DFT results

AlSiCN (Pmc2<sub>1</sub>); derived from r²SCAN and from AFQMC on cohesion (with the RPA's size correction); AFQMC cohesive energy density: 0.5808 eV/Å³